{"compound": "Eu(OH)Br", "space_group": "No. 160", "method": "r²SCAN+rVV10", "cell volume V (hexagonal axes, Z = 3) [Å³]": 229.4}
{"compound": "InGaAl2Br8", "space_group": "No. 164", "method": "r²SCAN+rVV10", "volume of the unit cell [Å³]": 463.9, "number of atoms in the cell": 12}
{"compound": "Ta2Rh2In", "space_group": "No. 139", "method": "HSE12s", "unit cell volume [Å³]": 167.2, "number of atoms in the cell": 10}
{"compound": "KSrBi2O6", "space_group": "No. 121", "method": "r2SCAN meta-GGA", "cell volume V (20 atoms) [Å³]": 300.2}
{"compound": "theta-Al2O3", "method": "DFT (PBE)", "volume of the conventional unit cell [Å³]": 193.1, "number of formula units Z": 4}
{"compound": "cubic SrTiO3", "space_group": "No. 221", "method": "PET-MAD-S 1.6 (machine-learned potential)", "unit cell volume (5 atoms) [Å³]": 59.59}
{"compound": "BiAs5Se6Te3", "space_group": "No. 156", "method": "r²SCAN+D3(BJ)", "conventional cell volume [Å³]": 380.7, "number of atoms in the cell": 15}
{"compound": "PdPt2S6", "space_group": "No. 166", "method": "r²SCAN+rVV10", "unit cell volume (hexagonal axes) [Å³]": 510.8, "number of atoms in the cell": 27}
{"compound": "YCuAs2", "space_group": "No. 129", "method": "SevenNet-0 (machine-learned potential)", "unit cell volume (8 atoms) [Å³]": 151.9}
{"compound": "KRuO3", "space_group": "No. 148", "method": "r2SCAN meta-GGA", "unit cell volume (hexagonal axes, 30 atoms) [Å³]": 435.6}
{"compound": "InAlO3", "space_group": "P63/mmc", "method": "PET-MAD-S 1.6 (machine-learned potential)", "unit-cell volume (10 atoms) [Å³]": 108.7}
{"compound": "thortveitite (Sc2Si2O7)", "method": "HSE06 hybrid DFT", "conventional cell volume [Å³]": 252.8, "number of atoms in the cell": 22}
{"compound": "AlBAs2", "space_group": "No. 160", "method": "MS2", "cell volume (hexagonal axes, 12 atoms) [Å³]": 218.0}
{"compound": "ZrWMn", "space_group": "No. 74", "method": "r2SCAN meta-GGA", "cell volume V [Å³]": 202.8, "number of atoms in the cell": 12}
{"compound": "CaY3O2N2", "space_group": "No. 166", "method": "r2SCAN meta-GGA", "conventional cell volume (hexagonal axes) [Å³]": 341.8, "number of atoms in the cell": 24, "volume per atom [Å³]": 14.24}
{"compound": "Ca2HfZrS6", "space_group": "Pmc21", "method": "DFT (PBEsol)", "unit cell volume (20 atoms) [Å³]": 416.9}
{"compound": "Al2Ti5N3", "space_group": "No. 166", "method": "r2SCAN meta-GGA", "unit-cell volume (hexagonal axes) [Å³]": 370.2, "number of formula units Z": 3, "volume per atom [Å³]": 12.34}
{"compound": "Pd5Ni", "space_group": "No. 12", "method": "EAM (force field)", "unit cell volume (Z = 2) [Å³]": 171.1}
{"compound": "ZrOSe", "space_group": "No. 129", "method": "HSE06 hybrid DFT", "unit cell volume (Z = 2) [Å³]": 88.62}
{"compound": "CsCaZrF7", "space_group": "No. 63", "method": "PBE0", "cell volume [Å³]": 687.2, "number of formula units Z": 4}
{"compound": "Sc5InN6", "space_group": "No. 65", "method": "PET-MAD-S 1.6 (machine-learned potential)", "volume of the conventional unit cell [Å³]": 276.4, "number of formula units Z": 2}
{"compound": "stannite-type Cu2CdSnSe4", "method": "vdW-DF3-opt2", "unit cell volume [Å³]": 396.0, "number of atoms in the cell": 16}
{"compound": "TiC", "space_group": "No. 156", "method": "DFT (PBE)", "unit cell volume (Z = 5) [Å³]": 113.6}
{"compound": "Ruddlesden–Popper antiperovskite Li7O2Br3", "method": "r²SCAN+D4", "unit cell volume [Å³]": 330.0, "number of formula units Z": 2}
{"compound": "ZnAlAsS", "space_group": "No. 160", "method": "PET-OMAD-S (machine-learned potential)", "volume of the unit cell (hexagonal axes, Z = 3) [Å³]": 253.0}
{"compound": "WReS2Se2", "space_group": "R3m", "method": "PBE+D3(BJ)", "unit cell volume (hexagonal axes, Z = 3) [Å³]": 329.3}
{"compound": "half-Heusler ZrIrAs", "space_group": "F-43m", "method": "r2SCAN meta-GGA", "cell volume [Å³]": 229.6, "number of atoms in the cell": 12}
{"compound": "V2GaN MAX phase", "method": "r²SCAN+rVV10", "unit cell volume (Z = 2) [Å³]": 92.32, "volume per atom [Å³]": 11.54}
{"compound": "Li3TlCd6In2Te4Se8", "space_group": "No. 81", "method": "r²SCAN+rVV10", "unit cell volume [Å³]": 704.2, "number of atoms in the cell": 24}
{"compound": "2H-BaNiO3", "space_group": "No. 194", "method": "MACE-MPA-0+D3(BJ) (machine-learned potential)", "unit cell volume [Å³]": 133.4, "number of formula units Z": 2, "volume per atom [Å³]": 13.34}
{"compound": "Co3Ir", "space_group": "No. 25", "method": "PET-OMat-S (machine-learned potential)", "cell volume V (Z = 1) [Å³]": 47.56}
{"compound": "Ba2Sr2Au2O", "space_group": "I4/mmm", "method": "r2SCAN meta-GGA", "unit-cell volume [Å³]": 445.7, "number of formula units Z": 2}